First-principles data

At the r2SCAN level, AlCu<sub>2</sub>Zn<sub>6</sub> (C2/m) shows a quadrupole coupling size (Al) of 20.0 MHz and a highest NQR line (Al) of 5.99 MHz.
At the r2SCAN + spin-orbit coupling level, conduction electrons in BeCu<sub>2</sub>SnTe<sub>4</sub> (I-4) (remark: The undoped crystal's own electrons and holes change the coefficient by 10 μV/K or more up to 10¹⁸ per cm³ at 300 K, up to 10¹⁹ at 600 K and up to 10²⁰ at 900 K, and the second set's often at heavier doping and lower temperature too. Those values hang on the gap, and on giving electrons and holes the same relaxation time. r2SCAN usually makes a gap too narrow. HSE06 gives these bands a gap of 0.57 eV) shows a Seebeck coefficient at 900 K (doping 1e+18 per cm³) of -32 μV/K, a Seebeck coefficient at 900 K (doping 1e+19 per cm³) of -63 μV/K, a Seebeck coefficient at 900 K (doping 1e+20 per cm³) of -169 μV/K and a Seebeck coefficient at 900 K (doping 1e+21 per cm³) of -84 μV/K.
According to r2SCAN, In<sub>3</sub>Sc<sub>7</sub> (Immm) has an elastic constant (C44) of 29.7 GPa, an elastic constant (C55) of 46.4 GPa and an elastic constant (C66) of 48.6 GPa.
According to r2SCAN, HfInNbO<sub>6</sub> (P-31c) has an elastic constant (C11) of 347 GPa, an elastic constant (C12) of 161 GPa, an elastic constant (C13) of 114 GPa, an elastic constant (C33) of 199 GPa, an elastic constant (C44) of 76.6 GPa and an elastic constant (C15) of -3.7 GPa.
According to r2SCAN, LaIn2S4 (Cmcm) has a permittivity at 633 nm (ε1) of 4.4 and a permittivity at 633 nm (ε2) of 2.5.
According to r2SCAN with HSE06 band edges, Li at an interstitial site in wurtzite BeO (P6<sub>3</sub>mc) (in the growth that favours it most) (remark: further charges may be stable) has a formation energy with Fermi level in mid gap of 2.16 eV.
According to HSE06, NbTaInC (P-3m1) has a lowest optical phonon at the zone centre (negative if imaginary) of 63.59 cm⁻¹.
According to r2SCAN, a (01-12)-oriented F<sub>6</sub>LiSb surface (R-3) (terminated by F over 2 F, from the bulk band edges) has a surface electron affinity of 4.96 eV.
According to HSE06, CaLaMo<sub>2</sub>O<sub>6</sub> (Pm) has a calculated band gap of 1.32 eV.
At the r2SCAN level, AgCrTiS4 (I212121) (at 300 K) shows a lattice thermal conductivity of 2.3 W/(m K), an isotopically pure lattice thermal conductivity of 2.3 W/(m K), a lattice thermal conductivity in 100 nm grains of 1.7 W/(m K), a lattice thermal diffusivity of 1.2 mm²/s, an isochoric heat capacity of 1.94 MJ/(m³ K) and a heat capacity weighted anharmonic linewidth percent of frequency of 3.7.
According to r2SCAN, O<sub>2</sub>TeY<sub>2</sub> (I4/mmm) has a field gradient Vzz (Te) of -2.65 ×10²¹ V/m² and a field gradient's asymmetry (Te) of 0.00.
At the r2SCAN+D3(BJ)-ATM level, CGaZr<sub>3</sub> (Cmcm) shows a density of states within about 0.4 eV of the Fermi level of 0.615 states/eV per atom.
At the r2SCAN level, Ni3In (P63/mmc) shows a rms displacement at 298 K (Ni, c) of 0.072 Å, a rms displacement at 298 K (Ni, perpendicular to c) of 0.082 Å, a rms displacement at 298 K (In, c) of 0.074 Å and a rms displacement at 298 K (In, perpendicular to c) of 0.071 Å.
At the r2SCAN with HSE06 band edges level, a missing Y atom in F<sub>5</sub>SrY (C2/c) shows a unpaired electrons (charge +2) of 1, a unpaired electrons (charge +1) of 0.00, a unpaired electrons (charge 0) of 1, a unpaired electrons (charge -1) of 2, a unpaired electrons (charge -2) of 1 and a unpaired electrons (charge -3) of 0.00.
At the PBEsol level, Co3Ni5 (P2/m) shows a net magnetic moment of 1.02 μB per atom.
According to r2SCAN, TaPt5 (Cmmm) has an interband ε2 (3 eV) of 24 and an interband ε2 (5 eV) of 8.0.
At the r2SCAN level, Al<sub>2</sub>BGaN<sub>4</sub> (I-4) (at 8 GPa) shows a calculated smallest direct gap of 3.694 eV.
At the r2SCAN+rVV10 shifted to the HSE06 gap level, CsCmTe<sub>4</sub> (P4/nbm) shows a refractive index at long wavelengths of 3.02, an electronic permittivity of 9.13, a refractive index at 589 nm of 3.76, a birefringence at long wavelengths of 0.845, a birefringence at 589 nm of 1.710 and an onset of direct absorption at 1 per μm of 1.66 eV.
At the r2SCAN level, Li<sub>15</sub>PdTe<sub>8</sub> (F-43m) shows a bulk modulus of 28 GPa.
According to HSE06 + spin-orbit coupling, hole carriers in F<sub>7</sub>K<sub>3</sub>Si (P4/mbm) (remark: The holes are so heavy that they may hop rather than move in bands, which the calculation assumes) has a Seebeck coefficient at 600 K (doping 1e+18 per cm³) of 883 μV/K, a Seebeck coefficient at 600 K (doping 1e+19 per cm³) of 685 μV/K, a Seebeck coefficient at 600 K (doping 1e+20 per cm³) of 486 μV/K and a Seebeck coefficient at 600 K (doping 1e+21 per cm³) of 286 μV/K.
At the r2SCAN+rVV10 level, O<sub>12</sub>Sc<sub>4</sub>Sn<sub>3</sub> (P-1) shows a formation energy of -2.96 eV per atom.
At the r2SCAN+rVV10 and r2SCAN level, Pd3As2S8 (P-3m1) shows an electron Frohlich coupling of 0.288, an electron polaron binding of 8.4 meV, an electron polaron mass of 0.50 m_e, a hole Frohlich coupling of 0.491, a hole polaron binding of 14 meV and a hole polaron mass of 1.7 m_e.
At the r2SCAN level, La<sub>3</sub>NS<sub>3</sub> (Pnma) (at 300 K) shows a lattice thermal conductivity (a) of 1.3 W/(m K), a lattice thermal conductivity (b) of 3.6 W/(m K) and a lattice thermal conductivity (c) of 1.4 W/(m K).
According to r2SCAN+U, Ni3Fe2Sb(PO4)6 (R3) has a mean Bader basin volume (Ni) of 8.4 Å³, a mean Bader basin volume (Fe) of 8.6 Å³, a mean Bader basin volume (Sb) of 8.7 Å³, a mean Bader basin volume (P) of 2.9 Å³ and a mean Bader basin volume (O) of 14.8 Å³.